Simulation summary

Formula & Symmetry & Method & Result \\
\hline
FeInF$_{5}$ & C2/c & r²SCAN+U & magnetic moment 0.00 μB per formula unit \\
HfPtSi & Pnma & r²SCAN & total spin moment 0.00 μB per formula unit \\
Li$_{2}$InGaSe$_{4}$ & I$\bar{4}$ & r²SCAN+rVV10 & total magnetic moment per formula unit 0.00 μ_B \\
TlHgCoCl5 & C2/c & r²SCAN+U+rVV10 & total spin moment 0.00 μB per formula unit \\